compound & symmetry & system & theory & remark & result \\
\hline
y-Y2Si2O7 & - & interstitial H (H_{i}), in the growth that favours it most & r2SCAN with HSE06 band edges & - & ΔEf(q = +1) with the Fermi energy at the VBM -2.11 eV; ΔEf(q = -1) with the Fermi energy at the VBM 6.13 eV \\
Ba2InGaO5 & Imma & Mg on In's site, in the growth that favours it most & r2SCAN with HSE06 band edges & further charges may be stable & ΔEf(q = +1) with the Fermi energy at the VBM 1.51 eV; ΔEf(q = -1) with the Fermi energy at the VBM 1.61 eV \\
Mg2HgS3 & Fdd2 & Fe-for-Mg substitution (Fe_{Mg}), site 8a at 0 0 0, in the growth that favours it most & r2SCAN with HSE06 band edges & - & ΔEf(q = +2) with the Fermi energy at the VBM -1.18 eV; ΔEf(q = +1) with the Fermi energy at the VBM -1.28 eV; ΔEf(q = 0) with the Fermi energy at the VBM 0.26 eV; ΔEf(q = -1) with the Fermi energy at the VBM 3.20 eV \\
sillenite Bi12TiO20 & - & interstitial Bi (Bi_{i}), in the growth that favours it most & r2SCAN with HSE06 band edges & further charges may be stable & ΔEf(q = +3) with the Fermi energy at the VBM -3.23 eV; ΔEf(q = +1) with the Fermi energy at the VBM 1.77 eV \\
rhombohedral LaOF & - & interstitial F (F_{i}), in the growth that favours it most & r2SCAN with HSE06 band edges & - & ΔEf(q = -1) with the Fermi energy at the VBM 2.84 eV \\
Pb2B2O5 & P1 & Pb vacancy, site 1a at 0.57 0.95 0.86, in the growth that favours it most & r2SCAN with HSE06 band edges & further charges may be stable & ΔEf(q = -1) with the Fermi energy at the VBM 3.53 eV; ΔEf(q = -2) with the Fermi energy at the VBM 4.94 eV \\
La2GaN3 & C2/c & Ga antisite on the N site (Ga_{N}), site 4e at 0 0.99 0.25, in equilibrium with the phases into which the crystal would decompose & r2SCAN with HSE06 band edges & further charges may be stable & ΔEf(q = -2) with the Fermi energy at the VBM 8.60 eV \\
Al6C3N2 & R-3m & N on Al's site, site 6c at 0 0 0.19, in the growth that favours it most & r2SCAN with HSE06 band edges & further charges may be stable & ΔEf(q = +2) with the Fermi energy at the VBM 6.14 eV; ΔEf(q = +1) with the Fermi energy at the VBM 6.11 eV \\
Sr2ScSbO6 & P21/c & O vacancy, site 4e at 0.31 0.23 0.03, in the growth that favours it most & r2SCAN with HSE06 band edges & further charges may be stable & ΔEf(q = +2) with the Fermi energy at the VBM -3.78 eV; ΔEf(q = +1) with the Fermi energy at the VBM -1.19 eV; ΔEf(q = 0) with the Fermi energy at the VBM 1.44 eV \\
NaCaSiO3(OH) & P21 & Na vacancy, in the growth that favours it most & r2SCAN with HSE06 band edges & further charges may be stable & ΔEf(q = 0) with the Fermi energy at the VBM 1.48 eV; ΔEf(q = -1) with the Fermi energy at the VBM 3.36 eV \\
ordered ZnTe0.5Se0.5 & I-42d & Se antisite on the Zn site (Se_{Zn}), in the growth that favours it most & r2SCAN+rVV10 with HSE06 band edges & - & ΔEf(q = +2) with the Fermi energy at the VBM 1.98 eV; ΔEf(q = +1) with the Fermi energy at the VBM 2.08 eV; ΔEf(q = 0) with the Fermi energy at the VBM 2.38 eV; ΔEf(q = -1) with the Fermi energy at the VBM 3.85 eV; ΔEf(q = -2) with the Fermi energy at the VBM 5.36 eV \\
Al7BN8 & Cm & Zr on Al's site, site 4b at 0.34 0.24 0.17, in the growth that favours it most & r2SCAN with HSE06 band edges & - & ΔEf(q = +1) with the Fermi energy at the VBM -1.11 eV; ΔEf(q = 0) with the Fermi energy at the VBM 2.65 eV; ΔEf(q = -1) with the Fermi energy at the VBM 6.95 eV; ΔEf(q = -2) with the Fermi energy at the VBM 12.14 eV; ΔEf(q = -3) with the Fermi energy at the VBM 17.34 eV \\